{"compound": "monoclinic Ag1 Cs2 F3 H2 I2", "space_group": "No. 5", "method": "r²SCAN+rVV10", "cell volume (40 atoms) [Å³]": 1005}
{"compound": "CoZn2Al6", "space_group": "I4/mmm", "method": "r²SCAN", "cell volume (Z = 2) [Å³]": 294.3, "volume per atom [Å³]": 16.35}
{"compound": "orthorhombic B6 Na3 O13 V1", "space_group": "No. 19", "method": "vdW-DF2", "cell volume V (Z = 4) [Å³]": 1025}
{"compound": "rhombohedral Ca3 Ge1 S8 Sr3", "space_group": "No. 166", "method": "SevenNet-0 (machine-learned potential)", "cell volume V (hexagonal axes) [Å³]": 1174, "number of atoms in the cell": 45, "volume per atom [Å³]": 26.09}
{"compound": "orthorhombic Fe1 Li2 Te2", "space_group": "No. 72", "method": "r²SCAN", "conventional cell volume [Å³]": 460.6, "number of atoms in the cell": 20}
{"compound": "trigonal Mn2 O6 Zr1", "space_group": "No. 162", "method": "HSE", "remark": "not the ground state", "cell volume V [Å³]": 92.30, "number of atoms in the cell": 9}
{"compound": "HfPdAgAl", "space_group": "F-43m", "method": "HSE", "volume of the conventional unit cell [Å³]": 272.3, "number of atoms in the cell": 16}
{"compound": "orthorhombic As1 Ca1 Na1 O4", "space_group": "No. 62", "method": "r²SCAN", "unit cell volume [Å³]": 397.9, "number of formula units Z": 4, "volume per atom [Å³]": 14.21}
{"compound": "orthorhombic In1 Na1 Sn2", "space_group": "No. 19", "method": "r²SCAN", "cell volume V [Å³]": 479.7, "number of formula units Z": 4, "volume per atom [Å³]": 29.98}
{"compound": "orthorhombic Fe1 Sb1", "space_group": "No. 63", "method": "r²SCAN", "cell volume V (8 atoms) [Å³]": 147.7}
{"compound": "CaIn2N2", "space_group": "R-3m", "method": "r²SCAN", "unit cell volume (hexagonal axes) [Å³]": 236.2, "number of formula units Z": 3}
{"compound": "rhombohedral Au1 Co2 Cu1 O4", "space_group": "No. 166", "method": "r²SCAN+U", "cell volume (hexagonal axes, Z = 3) [Å³]": 249.8, "volume per atom [Å³]": 10.41}
{"compound": "trigonal S1 Se1 Sn1 Zn1", "space_group": "No. 156", "method": "GGA-PBEsol", "cell volume (Z = 1) [Å³]": 99.78}
{"compound": "cubic Mg3 Se4 Zn1", "space_group": "No. 215", "method": "HSE", "cell volume [Å³]": 203.8, "number of atoms in the cell": 8}
{"compound": "tetragonal Fe1 Pt1 Ru1", "space_group": "No. 107", "method": "PET-OMat-S (machine-learned potential)", "remark": "not the ground state", "unit cell volume (6 atoms) [Å³]": 79.31, "volume per atom [Å³]": 13.22}
{"compound": "rhombohedral Hf2 N4 Ti1", "space_group": "No. 160", "method": "r²SCAN", "unit-cell volume (hexagonal axes) [Å³]": 524.6, "number of atoms in the cell": 42}